DFT results

Q: What does PBEsol give for Zr2NbO6 (I4/mmm, No. 139)?
A: The cell volume V is 190.4 Å³ and the number of atoms in the cell is 18.

Task: estimate the LDA result for Al3PAs2 (C2/m, No. 12).
Answer: cell volume V (12 atoms) 204.2 Å³

Task: estimate the r2SCAN+rVV10 result for Tl5Te2Cl (I4/mcm, No. 140).
Answer: cell volume V 1025 Å³ and number of formula units Z 4

Q: What does PBE+D3(BJ) give for GaP (gallium monophosphide) (P-6m2, No. 187)?
A: The cell volume V is 34.40 Å³ and the number of formula units Z is 1.

Q: What does revTPSS give for LaB4 (lanthanum tetraboride) (P4/mbm, No. 127)?
A: The cell volume V is 220.4 Å³, the number of atoms in the cell is 20 and the volume per atom is 11.02 Å³.

Q: What does r2SCAN give for GaSn2La3 (P-3m1, No. 164)?
A: The cell volume V is 180.4 Å³ and the number of atoms in the cell is 6.

Task: estimate the r2SCAN result for Ni8Mn4Y (P6/mmm, No. 191).
Answer: cell volume V 167.2 Å³ and number of formula units Z 1

Task: estimate the PET-OMat-S (machine-learned potential) result for GaSc4N5 (I4/m).
Answer: cell volume V (20 atoms) 225.1 Å³

Q: What does r2SCAN give for BeO (beryllium monoxide) (Fm-3m, No. 225)?
A: The cell volume V is 47.44 Å³ and the number of atoms in the cell is 8.

Q: What does PET-OMAD-S (machine-learned potential) give for tetragonal hafnium(IV) oxide?
A: The cell volume V is 65.20 Å³ and the number of formula units Z is 2.

Q: What does r2SCAN give for ZnK4Sb2 (R-3m, No. 166)?
A: The cell volume V (hexagonal axes) is 899.0 Å³ and the number of atoms in the cell is 21.

Q: What does WC give for RuTi2Hf2 (R-3m, No. 166)?
A: The cell volume V (hexagonal axes) is 263.8 Å³ and the number of atoms in the cell is 15.